Crystal & Space group & System & Method & Remark & Result \\
\hline
monoclinic HfO$_2$ & - & Li interstitial defect complexed with Ti substituting for Hf & PBE0 & - & trap level E$_t$ − E$_v$ (+/2+) 0.63 eV; trap level E$_t$ − E$_v$ (0/+) 3.73 eV; trap level E$_t$ − E$_v$ (-/0) 5.29 eV \\
MnNpBr$_6$ & R-3 & - & r2SCAN+U & - & convex hull distance ΔE$_{hull}$ 14 meV per atom; density 5.07 g/cm³ \\
NiAu$_2$ & I4/mmm & - & r2SCAN meta-GGA & - & worst-axis resistivity scaling figure of merit ρ$_0$ × λ 12.1 ×10⁻¹⁶ Ω m² \\
BaSrTa$_2$O$_7$ & Immm & - & r2SCAN meta-GGA & - & linear thermal expansion coefficient α$_a$ at 300 K 4.8 ppm/°C; thermal expansion coefficient along the b axis at 300 K 6.5 ppm/°C; lattice thermal expansion coefficient (1/c)(dc/dT) at 300 K 16.0 ppm/°C \\
CaYIr$_2$Ga & Imm2 & [001], [100] shear strain component = +4.5% & PET-MAD-S 1.6 (machine-learned potential) & - & lowest zone-centre optic mode frequency (negative when imaginary) 83.89 cm⁻¹ \\
Ag$_2$ZrIn & Fm-3m & - & r2SCAN meta-GGA & - & In 5p orbital occupancy per atom 2.8; occupied In 5p band centre relative to E$_F$ -3.25 eV \\
Ti$_3$MoCo$_2$ & P4/mmm & - & r2SCAN meta-GGA & - & worst-axis resistivity scaling figure of merit ρ$_0$ × λ 64.9 ×10⁻¹⁶ Ω m² \\
hexagonal GaS & - & +2% uniaxial strain parallel to [11-20] & r2SCAN+D3(BJ) & - & lowest zone-centre optic mode frequency (negative when imaginary) 21.22 cm⁻¹ \\
Hf$_4$Sb$_2$AsP & P-3m1 & - & r2SCAN meta-GGA & metallic, and in good metals electrons carry most of the heat & Pugh's ratio B/G 1.81; P-wave velocity V$_P$ 4.55 km s⁻¹; transverse speed of sound 2.56 km s⁻¹; v$_m$ 2.85 km s⁻¹; θ$_D$ 307 K; lower limit of lattice thermal conductivity 0.71 W/(m·K) \\
MgCdHg$_4$S$_6$ & Cm & +1.6% uniaxial strain parallel to [100] & PET-OMat-S (machine-learned potential) & - & elastic strain energy 0.969 meV per atom; uniaxial stress (tension positive) 0.749 GPa \\
BaAg$_3$F$_6$ & Cmmm & - & r2SCAN meta-GGA & - & Ag 4d orbital occupancy per atom 9.7; occupied Ag 4d band centre relative to the VBM -1.92 eV; Ba 5p orbital occupancy per atom 5.9; occupied Ba 5p band centre relative to the VBM -10.87 eV; F 2p orbital occupancy per atom 5.7; occupied F 2p band centre relative to the VBM -3.94 eV \\
ScMnSi & P-62m & - & r2SCAN meta-GGA & - & magnetization M 0.00 μB/atom \\
Cs2FeTe2 & Ibam & - & r2SCAN+rVV10 & - & electric field gradient (EFG) V$_{zz}$ at tellurium nuclei -9.56 ×10²¹ V/m²; EFG asymmetry parameter η at the Te site 0.39 \\
ZnAl$_2$Se$_2$S$_2$ & Pm & - & r2SCAN meta-GGA & - & Pugh's ratio B/G 1.72; P-wave velocity V$_P$ 4.70 km s⁻¹; transverse speed of sound 2.69 km s⁻¹; v$_m$ 2.99 km s⁻¹; θ$_D$ 313 K; lower limit of lattice thermal conductivity 0.69 W/(m·K) \\
CaPtAs & I4$_1$md & - & r2SCAN meta-GGA & - & electric field gradient (EFG) V$_{zz}$ at calcium nuclei 0.39 ×10²¹ V/m²; EFG asymmetry parameter η at the Ca site 0.13; magnitude of the Ca quadrupole coupling constant 0.386 MHz; Ca NQR frequency ν$_{NQR}$ (highest line) 0.083 MHz; electric field gradient (EFG) V$_{zz}$ at arsenic nuclei -3.91 ×10²¹ V/m²; EFG asymmetry parameter η at the As site 0.41 \\
Ba$_2$ScO$_4$ & I4/mmm & - & r2SCAN meta-GGA & - & maximum atomic magnetic moment μ$_{max}$ 0.29 Bohr magnetons; magnetic polarization J 0.10 T; E(lowest non-FM order) − E(FM) 5 meV per magnetic atom \\
Tl$_4$OTe & P2$_1$/m & - & r2SCAN+rVV10 & - & R(450 nm) 43 %; R(550 nm) 43 %; R(633 nm) 39 %; R(650 nm) 39 % \\
MgAg$_4$Al$_2$ & R-3m & Sn substituting for Mg, 1 out of 4 & HSEsol & - & N(E) within ~0.4 eV of E$_F$ 0.271 states/eV per atom \\
ordered Cs$_{0.5}$Na$_{2.5}$Au & Immm & - & r2SCAN meta-GGA & - & DOS at E$_F$ with SOC 0.14 per eV per atom \\
La2Ni3PtSi4 & P-4m2 & - & r2SCAN meta-GGA & - & La 5d orbital occupancy per atom 2.4; occupied La 5d band centre relative to E$_F$ -2.92 eV; La 4f orbital occupancy per atom 0.2; occupied La 4f band centre relative to E$_F$ -2.11 eV; Ni 3d orbital occupancy per atom 8.8; occupied Ni 3d band centre relative to E$_F$ -2.19 eV \\
rhombohedral BaBiO$_3$ & R-3 & -0.8% uniaxial strain parallel to [0001] & r2SCAN meta-GGA & - & lowest zone-centre optic mode frequency (negative when imaginary) 17.29 cm⁻¹ \\
YScV$_2$O$_8$ & I-4 & - & r2SCAN+D3(BJ) & - & formation energy per atom -3.21 eV per atom \\
InBiO2 & P63/mmc & -3.6% biaxial strain in the (11-20) plane & HSE06 hybrid DFT & doubtful & elastic strain energy 35.29 meV per atom \\
PtAu & Cmmm & - & r2SCAN meta-GGA & - & average volume per atom 16.5 Å^3/atom \\
Ta$_2$NbN$_3$ & P-6 & ε$_{biax}$ = -1.5% in the (0001) plane & DFT (PBEsol) & - & average volume per atom 11.0 Å^3/atom \\
Zn2SiO4 & I-42d & - & r2SCAN meta-GGA & - & maximum squared thickness-shear coupling factor 1.7 %; largest effective transverse piezoelectric coefficient of a clamped film 0.62 C m⁻²; (e$_{31}$,f²/ε)_max 5.0 GPa \\
AlB4N3P2 & R3m & - & PET-MAD-S 1.6 (machine-learned potential) & - & incompressibility 219 GPa \\
RhSbTe & P2$_1$/c & - & r2SCAN meta-GGA & - & formation energy per atom -0.56 eV per atom \\
CaIrMnSi$_2$ & I-4m2 & - & DFT (PBEsol) & - & lowest zone-centre optic mode frequency (negative when imaginary) 157.5 cm⁻¹ \\
KAlSbH & R3m & (0001) in-plane biaxial strain of +2%, no out-of-plane cell relaxation & vdW-DF3-opt1 & - & mean biaxial stress (tension positive) 1.690 GPa \\
Pd$_2$Si(0001) (P-62m) deposited on 6H SiC(0001)B & - & - & r2SCAN+rVV10 & this method failed a lab check: work of separation & ideal work of separation (W$_{sep}$) 3.71 J/m² \\
Y4N3 & R-3m & - & r2SCAN meta-GGA & - & elongation ratio of the Wulff shape 1; flatness of the crystal's equilibrium form 1.1; weighted surface energy of the Wulff shape 1.138 J/m²; E$_f$ of a 5 nm nanoparticle -1.485 eV per atom; particle sphericity from the Wulff construction 0.85 \\